{"formula": "Cmme Pb2OClF(001) on P63mc CdSe(11-20)", "xc": "r2SCAN+rVV10", "work of separation [J m⁻²]": 0.522, "shortest distance across the interface [Å]": 2.27, "interface dipole (ID) [eV]": -0.245}
{"formula": "Cu(111) on Al-ended V2AlC(0001) (211 MAX structure)", "xc": "r2SCAN+rVV10", "work of separation [J m⁻²]": 3.46, "min(W_sep, 2γ_metal) [J m⁻²]": 3.46, "equilibrium contact angle [deg]": 30.0, "equilibrium interface separation deq [Å]": 2.15}
{"formula": "hexagonal WC(10-10) grown on tetragonal MoSi2(001)", "xc": "r2SCAN+rVV10", "work of separation [J m⁻²]": 3.49, "shortest distance across the interface [Å]": 1.82, "contact potential difference Φ(WC) − Φ(MoSi2) [eV]": 0.880}
{"formula": "Ru(0001) deposited on Si-terminated RuSi(111)", "xc": "r2SCAN+rVV10", "work of separation [J m⁻²]": 4.29, "min(W_sep, 2γ_metal) [J m⁻²]": 4.29, "equilibrium contact angle [deg]": 71, "equilibrium interface separation deq [Å]": 1.76}
{"formula": "Pbcn MgTe2O5(001) on Pm-3m Sr3BiN(110)", "xc": "r2SCAN+rVV10", "work of separation [J m⁻²]": 2.16, "shortest distance across the interface [Å]": 1.92, "interface dipole (ID) [eV]": 0.93}
{"formula": "cubic Ag(111) grown on cubic LaAlO3(110)", "xc": "r2SCAN+rVV10", "remark": "this method failed a lab check: work of separation", "work of separation [J m⁻²]": 0.834}
{"formula": "cubic ZnGa2O4(110) grown on cubic Cu3NbSe4(110)", "xc": "r2SCAN+rVV10", "work of separation [J m⁻²]": 1.16, "shortest distance across the interface [Å]": 1.99, "interface dipole (ID) [eV]": 0.47}
{"formula": "hexagonal Y5Ge3(0001) grown on rhombohedral Ti2O3(0001)", "xc": "r2SCAN+rVV10", "work of separation [J m⁻²]": 2.77, "shortest distance across the interface [Å]": 2.31, "contact potential difference Φ(Y5Ge3) − Φ(Ti2O3) [eV]": -1.15}
{"formula": "tetragonal SrTiN2(001) grown on cubic CaSe(100)", "xc": "r2SCAN+rVV10", "work of separation [J m⁻²]": 0.43, "shortest distance across the interface [Å]": 2.71, "interface dipole (ID) [eV]": -0.83}
{"formula": "Pnma La2TiO5(001) on F-43m SiGe(110)", "xc": "r2SCAN+rVV10", "work of separation [J m⁻²]": 1.82, "shortest distance across the interface [Å]": 1.67, "interface dipole (ID) [eV]": -2.64}
{"formula": "P-6m2 WN(0001) on R-3 CaSnO3(0001)", "xc": "r2SCAN+rVV10", "remark": "this method failed a lab check: work of separation", "work of separation [J m⁻²]": 0.95}
{"formula": "Fddd InOF(100) on Cmcm Ca3VN3(001)", "xc": "r2SCAN+rVV10", "work of separation [J m⁻²]": 2.34, "shortest distance across the interface [Å]": 2.26, "interface dipole (ID) [eV]": 2.07}